DFT results

formula  space group  case  functional  remark  result  experiment
Y4AsTeSe2  #10  -  r²SCAN+rVV10  -  free-carrier plasma energy without interband screening 3.98 eV; smallest principal Drude plasma energy ħω_p 3.24 eV; position of the lowest plasmon resonance 2.03 eV; optical transparency window width ΔE above the plasmon 0.00 eV; −ε′/ε″ (633 nm) 0.35; percentage of solar radiation absorbed by an opaque slab 50 %  -
zinc-blende MgSe  F-43m  -  r²SCAN-L  -  calculated energy band gap 3.2 eV  band gap = 4.0 eV (zincblende)
SnSc6Sb2Se3  #12  -  DFT (r2SCAN)  -  DOS at EF 0.36 per eV per atom  -
orthorhombic SiSe2  -  -  rev-vdW-DF2  -  magnetic moment per atom 0.0 μB/atom  -
Sb3AlSe2S2Te2  Cm  -  TASK  -  average electron effective mass 0.38 m0  -
Ag3SbBr8  #166  -  r²SCAN+rVV10  -  magnetic moment per atom 0.1 μB/atom  -
cubic YRh2(110) on cubic LuNiSb(110)  -  -  r²SCAN+rVV10  this method failed a lab check: work of separation  work of interfacial separation 2.94 J m-2  -
Al2MnTe4  #121  temp. 600 K  r²SCAN+rVV10  -  intragranular κ_lat along the a axis (grain size 100 nm) 2.6 W m-1 K-1; b-axis lattice thermal conductivity of a single 100 nm grain 2.6 W m-1 K-1; c-axis lattice thermal conductivity of a single 100 nm grain 1.2 W m-1 K-1  -
Sb_Si substitutional impurity at the NiSi(001)∥Si(001) interface  -  0.56 × 10¹⁴ atoms per square centimeter  DFT (r2SCAN)  the contact is strongly strained; the reference site may not be converged; an idealized interface; this method failed its lab check  segregation energy relative to bulk silicon -1.06 eV; segregation energy from bulk NiSi -1.67 eV  -
ThK2Te3O12  #62  -  DFT (r2SCAN)  -  energy above the convex hull 0.0 meV per atom; cohesive energy 4.52 eV per atom; crystal density 5.56 g/cm3; ΔEf with SOC -1.810 eV per atom  -
NiCuPbF6  #15  -  r²SCAN+U  -  mean Bader charge on lead atoms 1.67 e; mean Bader charge on copper atoms 1.45 e; mean Bader charge on nickel atoms 1.49 e; mean Bader charge on fluorine atoms -0.77 e  -
α-SnO  #129  complex formed by sodium at the tin position and yttrium at the tin position  hybrid DFT (HSE06)  -  E_bind (isolated defects minus complex) for Fermi level at the valence band maximum 0.23 eV; E_bind (isolated defects minus complex) for Fermi level in the middle of the gap 0.23 eV; E_bind (isolated defects minus complex) for Fermi level at the conduction band minimum 0.23 eV; E_bind (isolated defects minus complex) for neutral defects 0.84 eV  -
VHfAt6  #162  -  r²SCAN+rVV10  -  absolute value of eQV_zz/h at the vanadium nucleus 0.402 MHz; highest-frequency V NQR line 0.086 MHz; EFG Vzz (At) -60.0 ×10²¹ V/m²; At quadrupolar asymmetry parameter ηQ 0.61  -
Mn6Mg4RbO15  #229  -  r²SCAN+U  -  d ln M/d ln V 0.32; hydrostatic bulk modulus 127 GPa  -
Nb5Ge2Sb  I4/mcm  -  DFT (r2SCAN)  -  crystal density 8.62 g/cm3; energy above the convex hull of competing phases 29 meV per atom; cohesive energy 5.75 eV per atom; electronic DOS g(EF) 0.52 per eV per atom  -
La2Mn2C3  C2/m  -  r²SCAN + SOC  -  Mn orbital moment for magnetization along [401] -0.001 μ_B  -
AlNi5Sb  #123  -  DFT (r2SCAN)  -  dNN(Ni–Al) 2.47 Å; shortest Ni–Ni distance 2.47 Å; dNN(Ni–Sb) 2.53 Å  -
AlNdO3  #167  -  hybrid DFT (HSE06)  4f levels left out  calculated lowest direct bandgap 5.79 eV; calculated band-gap energy (incl. SOC) 5.71 eV  -
BaCaZnAs2  Cmc21  at 300 K  r²SCAN+rVV10  -  median mean free path (MFP) of heat-conducting phonons 28 nm; κ-weighted median phonon speed 2.1 km s⁻¹; τ_median of heat-conducting phonons 11 ps  -
ZnCdGeSe4  #82  -  r²SCAN+rVV10  -  me* in the ab plane 0.17 m0; conduction-band effective mass along c 0.18 m0  -
SnAuSc2  #139  -  DFT (r2SCAN)  -  mean Bader charge on scandium atoms 1.45 e; mean Bader charge on gold atoms -1.82 e; mean Bader charge on tin atoms -1.08 e  -
SnInCaH  #156  -  DFT (PBEsol)  -  C44 23.70 GPa; ν_VRH 0.257; polycrystalline longitudinal sound velocity 3.776 km s⁻¹; polycrystalline transverse sound velocity 2.159 km s⁻¹; elastic Debye temperature θD 254.5 K  -
BeFeB  #62  (210) face  DFT (r2SCAN)  -  E_vac − EF 5.1 eV  -
Ru2SmB2  #70  -  DFT (r2SCAN)  -  DOS at EF 0.34 per eV per atom  -